Computed values

BaV5O8 (P4/m), fixed BaNb5O8 cell by hybrid DFT (HSE06) -> density of states within about 0.4 eV of the Fermi level 0.184 states/eV per atom
KNaMoO4 (Pnma) by hybrid DFT (HSE06) -> volume 17.3 Å³ per atom
FeNi5Al2 (Pbam) by DFT (r2SCAN) -> states at the Fermi level per eV per atom of its element (Fe 3d) 0.61, states at the Fermi level per eV per atom of its element (Ni 3d) 0.44, states at the Fermi level per eV per atom of its element (Al 3p) 0.16
Al2O3, Ru migration by the interstitial mechanism, corundum, charge +1, unpaired electrons: 1 by RPA+ on HSE06's orbitals (remark: this method missed its lab check) -> migration barrier (within the (0 0 1) plane) 2.95 eV
AuNiS2 (P2/c) by hybrid DFT (HSE06) -> volume 17.0 Å³ per atom
Tl2BaSn2S4 (C2/m) by hybrid DFT (HSE06) -> theoretical band gap 0.85 eV
SrTeF6 (C2/m) by hybrid DFT (HSE06) -> theoretical band gap 4.93 eV
C13H13N3O2 (P21) by r2SCAN+rVV10 shifted to the HSE06 gap -> refractive index at long wavelengths 1.87, electronic permittivity 3.48, refractive index at 589 nm 2.00, birefringence at long wavelengths 0.223, birefringence at 589 nm 0.363, Abbe number 5.1
Na4GaCl5 (C2/m) by DFT (r2SCAN) -> electron mass (along b) 0.98 m_e, electron mass (at 6° from c) 3.3 m_e, electron mass (at 6° from the normal to the bc plane) 7.7 m_e
Ta4Cu5 (I4/mmm) by DFT (PBEsol) -> volume 14.4 Å³ per atom
C15H10Br2ClHgN3O (P-1) by r2SCAN+rVV10 -> mean Bader charge (Cl) -0.26 e
Cs2PtI2Br2 (Pmm2) by DFT (PBEsol) -> mean electron effective mass 0.72 electron masses
ScNi3Si2 (C2/m) by DFT (r2SCAN) -> formation energy -0.76 eV per atom
In3Te4 (P-43m) by r2SCAN+rVV10 -> reflectance (450 nm) 36 %, reflectance (550 nm) 32 %, reflectance (633 nm) 24 %, reflectance (650 nm) 23 %
BaPd2In (Pmmn) by DFT (r2SCAN) -> density 7.45 g/cm³, energy above competing phases -15 meV/atom, cohesive energy 3.86 eV/atom, states at Fermi level 0.34 per eV per atom
Zr2IClBr4 (Cm), ordering with Cm symmetry, 67% of pairs unlike by r2SCAN+D3(BJ) (remark: doubtful) -> hole mass (harmonic mean over directions) 0.262 m_e